Simulation summary

## amorphous Ca70Mg20La10
DFT (r2SCAN) results
remark: a learned potential made the glass; this method failed its lab check
thermal conductivity at 600 K: 13.6 W/m·K

## Zr-Si-Ti-Mo metallic glass (29 at.% Si, 20 at.% Ti and 6 at.% Mo, balance Zr)
DFT (r2SCAN) results
remark: a learned potential made the glass; this method failed its lab check
thermal conductivity at 600 K: 8.11 W/m·K

## a-Ni-Zr-N-W (26 at.% Zr, 10 at.% N and 9 at.% W, balance Ni)
DFT (r2SCAN) results
remark: a learned potential made the glass; this method failed its lab check
thermal conductivity at 100 K: 1.70 W/m·K
thermal conductivity at 150 K: 2.40 W/m·K
thermal conductivity at 200 K: 3.07 W/m·K
thermal conductivity at 250 K: 3.72 W/m·K
thermal conductivity at 400 K: 5.66 W/m·K
thermal conductivity at 500 K: 6.96 W/m·K

## Ni-B-W metallic glass (35 at.% B and 15 at.% W, balance Ni)
DFT (r2SCAN) results
remark: a learned potential made the glass; this method failed its lab check
thermal conductivity at 600 K: 9.29 W/m·K